Simulation summary

FeTaNb2Se10 (space group Pm)
functional: r2SCAN+rVV10
DOS at E_F with SOC: 0.29 per eV per atom

strontium chromate(VI) (space group I4_1/a), 600 K
functional: DFT (r2SCAN)
percentage ratio of third-order to harmonic forces under classical thermal sampling: 20
percentage contribution of four-phonon processes to the scattering of heat-carrying phonons: 23
100 × κ_C/(κ_P + κ_C): 30

Cs2Tl2MgBr6 (space group C2/m)
functional: r2SCAN+rVV10 shifted to the HSE06 gap
direct optical absorption onset E_onset at 1 μm⁻¹: 4.46 eV
theoretical onset–gap separation (E_onset − E_gap): 0.46 eV
direct optical absorption onset E_onset at 10 μm⁻¹: 4.85 eV
direct-transition absorption coefficient α(589 nm): 0.00 per μm
ideal solar cell efficiency for a 0.5 μm thick absorber with direct absorption only: 0.0 %

Rb2SnBr2F2(101) surface (space group Pnma)
functional: r2SCAN+rVV10
surface energy σ: 0.25 J/m²

Ba3MgRe2N6 (space group P-3m1)
functional: r2SCAN shifted to the HSE06 gap
theoretical onset–gap separation (E_onset − E_gap): 0.77 eV
direct optical absorption onset E_onset at 10 μm⁻¹: 3.28 eV
direct-transition absorption coefficient α(589 nm): 0.00 per μm
ideal solar cell efficiency for a 0.5 μm thick absorber with direct absorption only: 11.2 %

Zn0.3125Cd0.6875Se/Cd0.75Mg0.25S0.8125Se0.125Te0.0625 on InP(001)
functional: HSE06+SOC
conduction band lineup (Cd0.75Mg0.25S0.8125Se0.125Te0.0625 measured from Zn0.3125Cd0.6875Se): 0.196 eV
valence band lineup (Zn0.3125Cd0.6875Se measured from Cd0.75Mg0.25S0.8125Se0.125Te0.0625): 0.421 eV
theoretical band gap of Zn0.3125Cd0.6875Se: 1.56 eV
theoretical band gap of Cd0.75Mg0.25S0.8125Se0.125Te0.0625: 2.17 eV

Fm-3m KCl(110) on P42/mnm TiO2(110), fit 2
functional: r2SCAN+rVV10
interfacial work of separation: 0.575 J/m²
shortest nearest-neighbor distance across the interface: 2.42 angstrom
interface dipole potential: -1.75 eV

Ba2GaAl7 (space group P-4m2)
functional: DFT (r2SCAN)
interband ε_2 at 0.5 eV: 27
interband ε_2 at 0.75 eV: 27
interband ε_2 at 1 eV: 22
interband ε_2 at 1.25 eV: 22
interband ε_2 at 1.5 eV: 23
interband ε_2 at 2 eV: 32

Mg2GaAl (space group C2/m)
functional: DFT (r2SCAN)
remark: metallic, and in good metals electrons carry most of the heat
ratio of bulk modulus to shear modulus: 1.76
P-wave velocity V_P: 5.56 km s⁻¹
shear wave velocity: 3.16 km s⁻¹
average sound velocity: 3.51 km s⁻¹
θ_D: 394 K
κ_min: 0.94 W/mK

amorphous Al73Mg27 oxide
functional: r2SCAN+rVV10
remark: a learned potential made the glass
glass-limit thermal conductivity at 300 K from Cahill's formula: 1.4 W/mK
Cahill minimum lattice thermal conductivity κ_min at high temperature: 1.8 W/mK
longitudinal sound speed c_L: 7.76 km s⁻¹
transverse sound speed c_T: 4.25 km s⁻¹

MnZn15 (space group P-6m2)
functional: DFT (r2SCAN)
NN Mn–Zn separation: 2.66 angstrom
nearest-neighbour spacing d(Zn–Zn): 2.66 angstrom

EuNi2Sb2 (space group I4/mmm)
functional: DFT (r2SCAN)
EFG tensor eigenvalue V_zz for Eu: -2.44 ×10²¹ V/m²
europium electric field gradient (EFG) asymmetry parameter: 0.00
modulus of the europium nuclear quadrupole coupling e²Qq/h: 53.2 MHz
position of the highest-frequency peak in the europium NQR spectrum: 16.0 MHz
EFG tensor eigenvalue V_zz for Ni: 0.60 ×10²¹ V/m²
nickel electric field gradient (EFG) asymmetry parameter: 0.00

Ba2Ni7F18 (space group P-1), neutral Ba vacancy, Ba-rich
functional: r2SCAN+U
total magnetic moment change ΔM: -0.1 μB

Sc2CuAg (space group Fm-3m)
functional: DFT (r2SCAN)
Sc 3d projected DOS at the Fermi level (states/eV per Sc atom): 0.80
Cu 3d projected DOS at the Fermi level (states/eV per Cu atom): 0.099
Ag 4d projected DOS at the Fermi level (states/eV per Ag atom): 0.062

double perovskite Gd2MgIrO6
functional: hybrid DFT (HSE06)
theoretical smallest direct gap: 1.40 eV

Mg2NF (space group I4_1/amd), -2% biaxial strain parallel to (110)
functional: DFT (PBEsol)
strain energy E_s: 7.457 meV/atom
average in-plane stress (σ_xx + σ_yy)/2 (tensile > 0): -5.257 GPa

InGa3N4 (space group P-43m), N on In's site
functional: r2SCAN with HSE06 band edges
remark: further charges may be stable
ZPL position for electron capture by a center of charge +2: 1.47 eV
relaxation energy E_rel (electron capture, initial charge +2): 1.76 eV
mean phonon energy ħω for electron capture at q = +2: 14 meV
lower bound on the electron–phonon coupling strength (Huang–Rhys S) for electron capture at defect charge +2: 124.8
classical electron capture barrier for charge state +2: 0.01 eV

AlWN3 (space group P2_1/m)
functional: DFT (r2SCAN)
harmonic mean of the directional hole effective masses: 1.131 m₀
shear modulus (VRH average): 39.82 GPa
VRH Young's modulus: 98.16 GPa
polycrystalline Poisson's ratio ν (Hill average): 0.233
polycrystalline longitudinal sound velocity: 4.210 km s⁻¹

CuC3N3H4Br (space group P-1)
functional: r2SCAN+rVV10 and r2SCAN
α_e: 4.31
electron polaron stabilization energy: 92 meV
Frohlich coupling strength for holes: 7.40
effective LO phonon energy ħω_LO: 19 meV

PdAu2Bi2 (space group C2/m)
functional: DFT (r2SCAN)
average net Bader charge per Pd atom: -0.29 e
average net Bader charge per Au atom: -0.45 e
average net Bader charge per Bi atom: 0.59 e

KClF2 (space group R-3m), (11-20) surface, 13.0 Å film
functional: DFT (PBEsol)
surface energy σ: 0.16 J/m²

BaSr2O3 (space group Immm)
functional: DFT (PBEsol)
frequency of the lowest Γ-point optical mode (negative values denote imaginary frequencies): 70.95 cm-1

Li2Co (space group R-3m)
functional: DFT (r2SCAN)
shear elastic modulus: 18 GPa
E: 48 GPa

2H-vanadium(IV) telluride
functional: r2SCAN+SOC
μ_orb of V (spins ∥ c): -0.009 μB

AuPSe4 (space group P-1)
functional: r2SCAN+rVV10 shifted to the HSE06 gap
refractive index n (λ → ∞): 2.78
electronic dielectric constant: 7.73
refractive index at 589 nm: 3.43
long-wavelength birefringence: 0.733
double refraction for 589 nm light: 1.481
direct optical absorption onset E_onset at 1 μm⁻¹: 1.89 eV

Au2CdGeS4 (space group Pmn21), +1.6% biaxial strain in the (100) plane
functional: DFT (r2SCAN)
strain energy E_s: 1.465 meV/atom
average in-plane stress (σ_xx + σ_yy)/2 (tensile > 0): 0.667 GPa

V5Mo2Ir (space group I4/mmm)
functional: DFT (r2SCAN)
atomic volume: 13.8 Å³ per atom

monoclinic hafnium(IV) oxide, substitutional C impurity at the O site (CO)
functional: DFT (r2SCAN)
remark: the host may rearrange around C_O(+6); C_O(+6) may not be converged
(+6/+4) CTL above the VBM: 1.26 eV

LiYSe2 (space group R-3m), hole-type charge carriers
functional: HSE06+SOC
peak τ-scaled power factor σS²/τ at 300 K: 6.7 ×10¹⁰ W/(m K² s)
peak τ-scaled power factor σS²/τ at 600 K: 20 ×10¹⁰ W/(m K² s)
peak τ-scaled power factor σS²/τ at 900 K: 35 ×10¹⁰ W/(m K² s)

HfTi2Zn (space group P4/mmm)
functional: DFT (r2SCAN)
resistivity–mean free path product along the worst axis: 25.0 ×10⁻¹⁶ Ω m²

Co3Pd (space group Pm-3m)
functional: DFT (r2SCAN)
E_f: 0.05 eV/atom

GaAl3P4 (space group Pmm2)
functional: GAM
static dielectric constant: 10.2